Calculations on CrTeI [P21/m] with r2SCAN+rVV10 yield a unit cell volume of 178.1 Å³ and a number of atoms in the cell of 6.

Calculations on Mg2CuAuF6 [Fm-3m] with DFT (PBEsol) yield a volume of the conventional unit cell (Z = 4) of 473.9 Å³.

With r2SCAN+D4, we obtain for triclinic GeAsH4Cl3 [No. 1] a cell volume V (9 atoms) of 162.5 Å³ and a volume per atom of 18.05 Å³.

With vdW-DF3-opt2, we obtain for monoclinic V2CaO6 [No. 12] a unit cell volume of 248.9 Å³, a number of atoms in the cell of 18 and a volume per atom of 13.83 Å³.

Calculations on fluorite-type Sn2Pt [No. 225] with PET-OMat-S (machine-learned potential) yield a unit cell volume of 280.6 Å³ and a number of atoms in the cell of 12.

Calculations on ZrTi2N3 [I4/mmm] with DFT (PBE) yield a cell volume V (Z = 2) of 127.1 Å³ and a volume per atom of 10.59 Å³.

Calculations on wurtzite CuI [P63mc] with PBE+D4 yield a cell volume (Z = 2) of 110.4 Å³ and a volume per atom of 27.61 Å³.

With HSE06 hybrid DFT, we obtain for rhombohedral SnZnSb2 [No. 160] a conventional cell volume (hexagonal axes, Z = 3) of 379.9 Å³.

With DFT (PBEsol), we obtain for Si6Sn5 [C2/c] a cell volume V of 938.5 Å³, a number of formula units Z of 4 and a volume per atom of 21.33 Å³.

Calculations on AgScMoO5 [Pnma] with r2SCAN meta-GGA yield a unit-cell volume (32 atoms) of 437.1 Å³ and a volume per atom of 13.66 Å³.

With PET-MAD-S 1.6 (machine-learned potential), we obtain for orthorhombic ordered MoSb0.5P0.5 [No. 31] a volume of the unit cell (8 atoms) of 135.8 Å³.

Calculations on orthorhombic Ag5Zn3 [No. 38] with PET-OMAD-S (machine-learned potential) yield a cell volume of 248.9 Å³ and a number of atoms in the cell of 16.

With PBE+D3(BJ), we obtain for hexagonal CdSe [No. 194] a cell volume of 109.1 Å³, a number of atoms in the cell of 4 and a volume per atom of 27.28 Å³.

Calculations on hexagonal Rh3Ni3HfB3 [No. 186] with r2SCAN meta-GGA yield a unit cell volume of 222.2 Å³ and a number of atoms in the cell of 20.

Calculations on wolframite-type WMnO4 with SCAN yield a volume of the conventional unit cell (Z = 2) of 135.6 Å³ and a volume per atom of 11.30 Å³.

With PBE+D3, we obtain for cubic RbCs3H4 [No. 221] a cell volume V of 248.1 Å³, a number of formula units Z of 1 and a volume per atom of 31.02 Å³.

With r2SCAN+rVV10, we obtain for tetragonal V2OI2 [No. 139] a cell volume V of 233.3 Å³ and a number of atoms in the cell of 10.

Calculations on rhombohedral Hf3YN3 [No. 160] with r2SCAN meta-GGA yield a unit-cell volume (hexagonal axes) of 293.4 Å³, a number of atoms in the cell of 21 and a volume per atom of 13.97 Å³.

With r2SCAN+rVV10, we obtain for orthorhombic Bi2GaIn4 [No. 65] a unit cell volume of 386.8 Å³, a number of formula units Z of 2 and a volume per atom of 27.63 Å³.

With r2SCAN+rVV10, we obtain for Li3Ba3Sm2ScO9 [Pnma] a unit-cell volume (Z = 4) of 971.3 Å³.

Calculations on tetragonal AuNa2KO2 [No. 107] with PBE+D3(BJ) yield a unit cell volume of 219.1 Å³ and a number of formula units Z of 2.

Calculations on monoclinic Al4Cu [No. 12] with MACE-MPA-0 (machine-learned potential) yield a volume of the conventional unit cell of 154.5 Å³ and a number of formula units Z of 2.

Calculations on monoclinic Ta4Fe2Cs2O13 [No. 12] with PBE+U yield a unit cell volume of 644.7 Å³ and a number of formula units Z of 2.

Calculations on monoclinic HgSeO2F [No. 14] with r2SCAN+rVV10 yield a cell volume of 388.6 Å³ and a number of formula units Z of 4.